DFT results

Crystal  Symmetry  Method  Remark  Result
Ba2 In1 O6 Ru1  P3̄m1  DFT-r2SCAN  -  total magnetic moment per formula unit 0.00 μB
FeMoO₄ (ferrous molybdate)  P2/c  r2SCAN+U  -  magnetic moment 0.00 μB/formula unit
B1 Hf4 N2  R3̄m  DFT-PBEsol  -  magnetic moment per formula unit 0.00 μB
Mg15 N24 Sn1 Ta8  P1  r2SCANh  -  magnetic moment per formula unit 0.00 μB
Ag3 Cl1 Se1  R3  r2SCAN+rVV10  -  net moment per formula unit 0.00 μB
Np1 S6 Sc1 Sr2  P2₁/c  DFT-r2SCAN  -  magnetic moment 0.00 μB/formula unit
Ni1 Pt1 Rh1  P3m1  DFT-r2SCAN  another spin order may be lower  magnetic moment per formula unit 2.25 μB
Al1 Ga1 Mn1  P4₂/mmc  DFT (LDA)  other calculations of this phase find no net moment  total magnetic moment per formula unit 1.20 μB